compound	space group	system	method	remark	result
Mg4GaSn3	Pmm2	-	DFT (r2SCAN)	-	mean Bader basin volume (Mg) 7.9 Å³; mean Bader basin volume (Ga) 34.5 Å³; mean Bader basin volume (Sn) 41.5 Å³
PbB5O7F3	No. 36	-	DFT (r2SCAN)	-	strongest infrared line 997 cm-1; strongest infrared line's intensity 2239 km/mol; total infrared intensity 14030 km/mol; highest polar longitudinal frequency 1479 cm-1
HfTaPt2S8	No. 10	-	r2SCAN+D3(BJ)	doubtful: it includes the strain energy of another functional's geometry	energy of formation -0.9 eV/atom
ThCr2Si2-type BaRu2As2	I4/mmm	dilute Cu solute	DFT (r2SCAN)	it replaces Ru	heat of solution at saturation 0.41 eV; change of volume -2.8 Å³ per solute atom
Ca8NiPd2	No. 8	-	DFT (r2SCAN)	-	volume 31 Å³/atom
Zn4Se3S	R3m	-	derived from HSE06 and from an estimate of the branch point (r2SCAN)	-	shifted height of the branch point above the valence-band top 1.507 eV
Bi3CuS5	No. 12	-	r2SCAN with spin–orbit coupling	-	valence spin splitting 0.00 meV; valence spin splitting coefficient α 0.00 eV Å; conduction spin splitting 0.00 meV; conduction spin splitting coefficient α 0.00 eV Å
Hf4NbS8Te2	P3m1	-	hybrid DFT (HSE06)	doubtful: it includes the strain energy of another functional's geometry	energy of formation -1.5 eV/atom
Mg4PdGa3	P4/mmm	-	DFT (r2SCAN)	-	plasma frequency 7.45 eV; rms Fermi velocity 10.6 ×10⁵ m/s; resistivity times mean free path 10.0 ×10⁻¹⁶ Ω m²; lowest plasma frequency 7.39 eV; highest plasma frequency 7.48 eV; resistivity times mean free path along best axis 9.86 ×10⁻¹⁶ Ω m²
Eu3Ga2	C2/c	-	DFT (r2SCAN)	-	field gradient Vzz (Ga) -3.45 ×10²¹ V/m²; field gradient's asymmetry (Ga) 0.63; quadrupole coupling size (Ga) 14.3 MHz; highest NQR line (Ga) 7.59 MHz
MgRh2PtB	No. 123	-	DFT (r2SCAN)	-	mean Bader basin volume (Mg) 5.6 Å³; mean Bader basin volume (Rh) 18.2 Å³; mean Bader basin volume (Pt) 21.1 Å³; mean Bader basin volume (B) 5.6 Å³
HfZr2FeCu2Al3	No. 38	-	DFT (r2SCAN)	-	electrons per atom (filled shells, Cu 3d) 9.6; band centre from the Fermi level (filled shells, Cu 3d) -3.60 eV; electrons per atom (filled shells, Al 3p) 2.5; band centre from the Fermi level (filled shells, Al 3p) -2.94 eV
Ca2Sn	Pnma	Ca vacancy, site 4c at 0.02 0.25 0.18, in the growth that favours it most	r2SCAN with HSE06 band edges	-	formation energy with Fermi level in mid gap 0.96 eV
strontium orthostannate	No. 64	neutral O vacancy, Wyckoff position 8e at (0.25, 0.48, 0.25), O-rich limit	DFT (r2SCAN)	-	unrelaxed formation energy 5.17 eV; change of net moment 0.0 μB
SrCuGa2Sn	No. 44	-	DFT-PBEsol	-	density of states within about 0.2 eV of the Fermi level 0.365 states/eV per atom; shear modulus (Hill average) 25.92 GPa; Young's modulus (Hill average) 68.07 GPa; Drude plasma energy (mean over directions) 5.705 eV; resistivity times mean free path, ρλ (mean over directions) 13.30 10⁻¹⁶ Ω m²; Poisson's ratio (Hill average) 0.313
Cs2ScGaSe4	No. 70	-	r2SCAN+rVV10	-	quadrupole coupling size (Sc) 5.30 MHz; highest NQR line (Sc) 1.05 MHz; field gradient Vzz (Ga) -2.20 ×10²¹ V/m²; field gradient's asymmetry (Ga) 0.16; quadrupole coupling size (Ga) 9.11 MHz; highest NQR line (Ga) 4.57 MHz